1. BaGe$_{2}$ in P4$_{3}$32: r2SCAN, harmonic ratio of the lowest phonon gap's upper edge to its lower (1 if there is no gap) by r2SCAN 1, zero-point energy by r2SCAN 22.0 meV per atom, vibrational entropy at 298 K by r2SCAN 126.6 J/(mol K)
2. Ruddlesden-Popper SrLa2Al2O7 in I4/mmm: r2SCAN, harmonic ratio of the lowest phonon gap's upper edge to its lower (1 if there is no gap) by r2SCAN 1.02, zero-point energy by r2SCAN 64.5 meV per atom, vibrational entropy at 298 K by r2SCAN 235 J/(mol K)